In2Nb3F9 (space group C2/m) by HSE06 -> theoretical least direct gap 2.06 eV, theoretical band gap with spin-orbit coupling 2.01 eV
Rb3MnNp2Te6 (space group #12) by r2SCAN+rVV10 -> sizes of spin moments (with spin-orbit coupling, Mn) 4.52 μB, sizes of spin moments (with spin-orbit coupling, Np) 3.48 μB, net spin moment (with spin-orbit coupling) 11.77 μB per formula unit
IrCu8 (space group #139), [110] axis strained by +1.5%, remaining dimensions unchanged by PBEsol (remark: without LO-TO splitting) -> top optical phonon 236 cm-1
ThCd3 (space group #194) by r2SCAN -> unscreened plasma energy of free electrons 3.62 eV, least unscreened plasma energy over polarisations 3.50 eV, lowest plasmon 10.48 eV, plasmonic quality −ε1/ε2 at 633 nm 0.43, sunlight absorbed by an opaque piece 37 %, daylight through a 10 nm film 28 %